orthorhombic Y₇Ni₂TeSe in Imm2, No. 44 (+1% uniaxial strain along [001]) was studied in hybrid DFT (HSE06) (remark: doubtful: the average over energy may be far from the value at the Fermi level itself, and can even change the other way), where its density of states within about 0.4 eV of the Fermi level equals 0.639 states/eV per atom.

A Mo_Ti center in Ti₂GaN MAX phase (1 in 16) was studied in hybrid DFT (HSE06), where its density of states within about 0.4 eV of the Fermi level equals 0.319 states/eV per atom.

Within TM, Pt2Sn3 in P63/mmc is found to have a density of states within about 0.4 eV of the Fermi level of 0.314 states/eV per atom.

Within DFT (r2SCAN), orthorhombic TiAlO₃ in Pnma, No. 62 (+3% uniaxial strain along [010], other dimensions held) is found to have a density of states within about 0.4 eV of the Fermi level of 0.253 states/eV per atom, a spin polarisation near the Fermi level of 99.92 %, a largest spin moment on one atom of 0.927 μB, an energy relative to the unstrained cell of 6.733 meV/atom and a uniaxial stress, positive in tension of 7.941 GPa.

tetragonal CdZrZn in P4/nmm, No. 129 was studied in DFT (r2SCAN), where its density of states within about 0.4 eV of the Fermi level equals 0.496 states/eV per atom and its highest zone-centre vibration of the computed cell equals 203.9 cm⁻¹.

Within DFT-LDA, a Sb_S center (site 7 of 7) in monoclinic Mo₃VS₇Te in Pm, No. 6 (1 in 14) is found to have a density of states within about 0.4 eV of the Fermi level of 0.367 states/eV per atom.

Within DFT (PBEsol), orthorhombic NbNi₂CoAl₂ in Pmma, No. 51 is found to have a density of states within about 0.4 eV of the Fermi level of 0.662 states/eV per atom.

Within DFT (PBEsol), a Pd_Fe center (next to 8 Fe) in D03 Fe₃Ga in Fm3̄m, No. 225 (1 in 24) is found to have a density of states within about 0.4 eV of the Fermi level of 1.020 states/eV per atom, a spin polarisation near the Fermi level of -30.52 %, a net spin moment of the cell of 45.48 μB and a largest spin moment on one atom of 2.412 μB.